hexagonal CaPb2 in P6_3/mmc | optB88-vdW | unit cell volume (Z = 2): 203.6 Å³
tetragonal FeAuZn in P4/nmm | DFT (r2SCAN) | unit cell volume: 86.58 Å³ | number of atoms in the cell: 6
Hf3SnO8 in I212121 | DFT-PBEsol | unit cell volume: 662.9 Å³ | number of formula units Z: 4
rhombohedral BaNb2O3(PO4)2 in R-3m | DFT (r2SCAN) | unit cell volume (hexagonal axes): 706.6 Å³ | number of formula units Z: 3
cubic NiAlGe in F-43m | DFT (LDA) | unit cell volume: 167.8 Å³ | number of atoms in the cell: 12
MnVGaSn2 in Cmce | DFT-PBE | unit cell volume: 711.2 Å³ | number of atoms in the cell: 40
rhombohedral Zr4NbC3N2 in R-3m | DFT (r2SCAN) | unit cell volume (hexagonal axes, 30 atoms): 369.1 Å³
orthorhombic IrCr2AsO8 in Cmmm | MACE-MPA-0 (machine-learned potential) | unit cell volume (Z = 2): 249.6 Å³ | volume per atom: 10.40 Å³
hexagonal W in P6/mmm | EAM (force field) (remark: doubtful: it relaxed to a cell whose proportions differ from the given one's by over 8%) | unit cell volume: 51.38 Å³ | number of atoms in the cell: 3
cubic LiTaF6 in Fm-3m | hybrid DFT (HSE06) | unit cell volume (32 atoms): 489.9 Å³
NaTiSe2 in R-3m | DFT (LDA) | unit cell volume (hexagonal axes): 233.7 Å³ | number of formula units Z: 3 | volume per atom: 19.48 Å³
tetragonal AlBAs2 in P-4m2 | DFT-PBEsol | unit cell volume: 72.13 Å³ | number of formula units Z: 1